Simulation summary

According to PET-OMat-S (machine-learned potential), Y2C3 [I-43d] (+0.8% uniaxial strain along [001]) has a strain energy of 0.594 meV atom⁻¹ and a σ (uniaxial, tension positive) of 1.642 GPa. According to PET-OMat-S (machine-learned potential), monoclinic Ge4Si3C [Pm] ((100) in-plane biaxial strain of -3.6%, no out-of-plane cell relaxation) has a strain energy of 32.71 meV atom⁻¹ and a mean in-plane normal stress in the tension-positive convention of -8.108 GPa. According to SevenNet-l3i5 (machine-learned potential), trigonal diiron silicide (Fe2Si) [P-3m1] (uniaxial strain ε = -1.6% along [0001]) has a strain energy of 2.875 meV atom⁻¹ and a σ (uniaxial, tension positive) of -5.501 GPa. According to PET-OMAD-S (machine-learned potential), monoclinic Pb5S2Se2Te [C2/m] ([010] axis strained by -2.25%, remaining dimensions unchanged) has a strain energy of 6.048 meV atom⁻¹ and a σ (uniaxial, tension positive) of -3.172 GPa. According to DFT (r2SCAN), monoclinic Ba2LaNbO6 [C2/m] (uniaxial strain ε = +2% along [010]) has a strain energy of 2.778 meV atom⁻¹ and a σ (uniaxial, tension positive) of 2.739 GPa. According to rVV10, trigonal W3MoS4Te4 [P3m1] ((0001) in-plane biaxial strain of -3%) has a strain energy of 25.93 meV atom⁻¹ and a mean in-plane normal stress in the tension-positive convention of -6.530 GPa. According to optB88-vdW, tetragonal Cd5S3Te2 [I-4m2] ([001] axis strained by -2.25%, remaining dimensions unchanged) has a strain energy of 2.665 meV atom⁻¹ and a σ (uniaxial, tension positive) of -1.238 GPa. At the DFT (PBEsol) level, monoclinic Sr4Ni3PdIn4 [Pm] ((010) in-plane biaxial strain of +1%) (remark: doubtful) shows a strain energy of 0.821 meV atom⁻¹. According to LAK, gamma-trisilicon tetranitride [Fd-3m] (uniaxial strain ε = +2.4% along [001]) has a strain energy of 6.595 meV atom⁻¹ and a σ (uniaxial, tension positive) of 10.63 GPa. According to DFT (PBEsol), orthorhombic silver(I) dicyanamide (AgC2N3) [Pnma] ((001) in-plane biaxial strain of +1%) has a strain energy of 0.127 meV atom⁻¹ and a mean in-plane normal stress in the tension-positive convention of 0.190 GPa. According to DFT (PBEsol), tetragonal ScGaAlN3 [I4mm] (uniaxial strain ε = +1.6% along [001]) has a strain energy of 1.893 meV atom⁻¹ and a σ (uniaxial, tension positive) of 3.974 GPa. According to vdW-DF2, Li3NbO4 [I4/mmm] (+0.75% biaxial strain in the (110) plane) has a strain energy of 0.701 meV atom⁻¹ and a mean in-plane normal stress in the tension-positive convention of 1.510 GPa. According to PET-MAD-S 1.6 (machine-learned potential), orthorhombic CZSiS ((001) in-plane biaxial strain of +1.5%, no out-of-plane cell relaxation) has a strain energy of 4.580 meV atom⁻¹ and a mean in-plane normal stress in the tension-positive convention of 2.643 GPa. According to CHGNet 0.3.0 (machine-learned potential), rhombohedral Y2In2GaN5 [R-3m] ((10-10) in-plane biaxial strain of -2.25%, no out-of-plane cell relaxation) has a strain energy of 12.97 meV atom⁻¹ and a mean in-plane normal stress in the tension-positive convention of -7.590 GPa. According to DFT (PBEsol), trigonal MoSiGe [P3212] ((0001) in-plane biaxial strain of +0.75%) has a strain energy of 1.812 meV atom⁻¹ and a mean in-plane normal stress in the tension-positive convention of 2.721 GPa. At the DFT (r2SCAN) level, Ca3SiO [Imma] (-0.5% uniaxial strain along [010]) shows a strain energy of 0.250 meV atom⁻¹ and a σ (uniaxial, tension positive) of -0.642 GPa. According to MACE-MPA-0 (machine-learned potential), 2H-BaNiO3 [P63/mmc] (-2% biaxial strain in the (0001) plane) has a strain energy of 8.016 meV atom⁻¹ and a mean in-plane normal stress in the tension-positive convention of -4.968 GPa. According to GFN1-xTB (tight binding), c-boron nitride ((111) in-plane biaxial strain of +2%) has a strain energy of 14.63 meV atom⁻¹ and a mean in-plane normal stress in the tension-positive convention of 19.11 GPa. According to EAM (force field), WPd3 [I4/mmm] (+1% uniaxial strain along [110]) has a strain energy of 0.463 meV atom⁻¹ and a σ (uniaxial, tension positive) of 0.879 GPa. According to DFT (LDA), In2Ga2SSe3 [Pm] (-1% biaxial strain in the (001) plane) has a strain energy of 1.602 meV atom⁻¹ and a mean in-plane normal stress in the tension-positive convention of -1.044 GPa. At the DFT (LDA) level, trigonal NaCaLaF6 [P3] ((0001) in-plane biaxial strain of -3%) shows a strain energy of 10.92 meV atom⁻¹ and a mean in-plane normal stress in the tension-positive convention of -4.399 GPa. At the DFT (r2SCAN) level, rhombohedral In3Al2AsSb4 [R3m] ((10-10) in-plane biaxial strain of +1%) shows a strain energy of 1.870 meV atom⁻¹ and a mean in-plane normal stress in the tension-positive convention of 0.954 GPa. According to MACE-MPA-0 (machine-learned potential), tetragonal NpFe2Si2 [I4/mmm] ((001) in-plane biaxial strain of +4.5%) has a strain energy of 37.30 meV atom⁻¹ and a mean in-plane normal stress in the tension-positive convention of 8.814 GPa. At the r²SCAN+D3(BJ) level, CdI2-type hafnium(IV) sulfide ([1-100], [11-20] shear strain component = +3.6%) shows a strain energy of 5.659 meV atom⁻¹ and a shear stress σs of 2.272 GPa. According to PET-OMat-S (machine-learned potential), monoclinic Sr3Al2As3P [C2] (uniaxial strain ε = -1.2% along [100]) has a strain energy of 0.869 meV atom⁻¹ and a σ (uniaxial, tension positive) of -0.863 GPa. At the PET-MAD-S 1.6 (machine-learned potential) level, orthorhombic B4P3Sb [Amm2] ([001] axis strained by +1.5%, remaining dimensions unchanged) shows a strain energy of 2.610 meV atom⁻¹ and a σ (uniaxial, tension positive) of 4.213 GPa. At the PET-OMat-S (machine-learned potential) level, monoclinic CsKIn2O2 [Cm] ([001], [010] shear strain component = +3.6%) shows a strain energy of 1.485 meV atom⁻¹ and a shear stress σs of 0.488 GPa. According to DFT (PBEsol), tetragonal BeGaAlSe4 [I-4] ((001) in-plane biaxial strain of +1.6%, no out-of-plane cell relaxation) has a strain energy of 3.774 meV atom⁻¹ and a mean in-plane normal stress in the tension-positive convention of 1.663 GPa. According to DFT (PBEsol), Cd4SSe3 [R3m] (+1% biaxial strain in the (0001) plane) has a strain energy of 1.494 meV atom⁻¹ and a mean in-plane normal stress in the tension-positive convention of 0.875 GPa. At the DFT (PBEsol) level, triclinic Sb4Te4Se3S [P1] (uniaxial strain ε = -1% along [010]) shows a strain energy of 0.338 meV atom⁻¹ and a σ (uniaxial, tension positive) of -0.375 GPa. According to PET-OMAD-S (machine-learned potential), Zr4Pd4In2BiSb [I-4] (+1% biaxial strain in the (001) plane) has a strain energy of 2.327 meV atom⁻¹ and a mean in-plane normal stress in the tension-positive convention of 1.742 GPa. According to vdW-DF-cx, rock-salt SnTe [Fm-3m] (+0.5% uniaxial strain along [111]) has a strain energy of 0.095 meV atom⁻¹ and a σ (uniaxial, tension positive) of 0.186 GPa.